DFT results

Rb3Y2As3O12 in C2/c; r²SCAN, harmonic; lowest zone-center optical phonon frequency from r2SCAN (imaginary modes shown as negative) -32 cm-1; r2SCAN wavenumber of the highest optical mode at Γ excluding the non-analytical term 902 cm-1; min. cell-doubling phonon freq. (r2SCAN, imaginary as negative) -32 cm-1; r2SCAN imaginary soft-mode frequency (most negative value, 0 if none) -32 cm-1; maximum phonon frequency (r2SCAN) 913 cm-1
Ba2Ge5Si3O18 in P-6; r²SCAN, harmonic; lowest zone-center optical phonon frequency from r2SCAN (imaginary modes shown as negative) 63 cm-1; r2SCAN wavenumber of the highest optical mode at Γ excluding the non-analytical term 1088 cm-1; min. cell-doubling phonon freq. (r2SCAN, imaginary as negative) -28 cm-1; r2SCAN imaginary soft-mode frequency (most negative value, 0 if none) -28 cm-1; maximum phonon frequency (r2SCAN) 1133 cm-1